Computed values

CoPtFe₆ in P6̄m2, no. 187
functional: EAM (force field)
remark: not the ground state
unit cell volume (8 atoms): 92.93 Å³

Sr₂TiPbO₆ in P4/mmm, no. 123
functional: LDA
unit cell volume (Z = 1): 131.6 Å³

PtZn3 in Pmm2
functional: r²SCAN
unit cell volume (Z = 1): 56.34 Å³

V6GaSi in Pm-3
functional: PBE
unit cell volume (8 atoms): 106.6 Å³

IrRu₄Ni₃ in P2/m, no. 10
functional: r²SCAN+rVV10
unit cell volume: 100.3 Å³
number of formula units Z: 1

CsBe₂(BO₃)F₂ in R32, no. 155
functional: r²SCAN+rVV10
unit cell volume (hexagonal axes, Z = 3): 359.6 Å³

Ca₄Au₅Ge₃ in Cm, no. 8
functional: r²SCAN
unit cell volume (24 atoms): 512.9 Å³
volume per atom: 21.37 Å³

HgVF₆ in R3̄, no. 148
functional: PBEsol
unit cell volume (hexagonal axes): 339.5 Å³
number of atoms in the cell: 24

Ga₅N₂As₃ in R3m, no. 160
functional: r²SCAN-L
unit cell volume (hexagonal axes, Z = 3): 544.0 Å³

Na₂BrF in P4/mmm, no. 123
functional: SCAN+rVV10
unit cell volume (4 atoms): 79.50 Å³

Rb₃NaU₃Te₈ in R3̄m, no. 166
functional: r²SCAN+rVV10
unit cell volume (hexagonal axes): 1774 Å³
number of atoms in the cell: 45

TaMo4W in Amm2
functional: EAM (force field)
unit cell volume: 192.5 Å³
number of formula units Z: 2